First-principles data

compound	space group	functional	elastic Debye temperature [K]
Ge4 Ir4 La1 Sr1	Cmmm, orthorhombic	DFT (PBEsol)	330.3